DFT-r2SCAN run on Cs5H3F2 (space group C2/m, No. 12), ε_biax = -2.4% in the (001) plane finished: longest distance from Cs to its first shell of neighbours = 3.175 Å, strain normal to the (001) plane = 1.733 %